Computed values

At the r2SCANh level, Rb4TeO5 (No. 79) shows a formation enthalpy of -1.53 eV per atom.
At the rev-vdW-DF2 level, dichlorine tetroxide (No. 4) shows a formation enthalpy of 0.15 eV per atom.
According to r²SCAN, ZnPt(CN)4 (Pccm) has a formation enthalpy of 0.09 eV per atom.
At the HSEsol level, NbCsI4Cl2 (No. 8) shows a formation enthalpy of -1.07 eV per atom.